At the r2SCAN+U level, VLi2IO7 (P1) shows an E_f of -1.51 eV/atom.